When silicon at the nickel position (site 2 of 2) in alpha-NiMoO4 (on 1 of 4 sublattice sites) is calculated with PBEsol+DMFT, the largest lasting moment of a d shell in the paramagnet is 1.828 μB and the largest instantaneous moment of a d shell is 1.893 μB.
When Fe3CoNi [Cmcm] is calculated with PBEsol+DMFT, the largest lasting moment of a d shell in the paramagnet is 2.013 μB and the largest instantaneous moment of a d shell is 2.456 μB.
When a neutral selenium monovacancy (next to 1 Fe and 2 V) in V3FeGaSe8 [R3m] (26 atoms/cell) is calculated with PBEsol+DMFT (remark: doubtful: the cells may differ in a second way, such as a distortion that only some of them made, so their differences needn't come from the stated change), the largest lasting moment of a d shell in the paramagnet is 2.459 μB and the largest instantaneous moment of a d shell is 2.768 μB.